Simulation summary

compound & symmetry & theory & remark & result \\
\hline
ZnSrOSe & Cmc2$_1$, no. 36 & r2SCAN & - & bandgap pressure coefficient α$_P$ 64.5 meV/GPa; calculated derivative of the band gap with respect to ln V -3.97 eV; calculated derivative of the smallest direct gap with respect to ln V -3.97 eV; inverse volume compressibility 61.4 GPa \\
SiS (silicon monosulfide) & Cmc2$_1$, no. 36 & the study of doping limits (r2SCAN+rVV10, against HSE06's band edges) & - & p-type doping limit above the VBM -1.45 eV \\
CuRuW & I4mm, no. 107 & OFR2 & - & formation energy 0.18 eV atom⁻¹ \\
amorphous Ta74Zr26 oxide & - & r2SCAN+rVV10 & a learned potential made the glass; this method failed its lab check; its conductivities tend to be low & thermal conductivity at 600 K from Allen-Feldman theory 0.907 W/(m·K) \\